Simulation summary

We ran GW (G0W0 from r2SCAN) on BaPtIrO6 [P312, no. 149] and found that its Z(VBM) is 0.69 and its quasiparticle weight at the conduction band minimum is 0.68.
We ran GW (G0W0 from r2SCAN) on wurtzite-stannite Cu2CdSiSe4 and found that its Z(VBM) is 0.71 and its quasiparticle weight at the conduction band minimum is 0.78.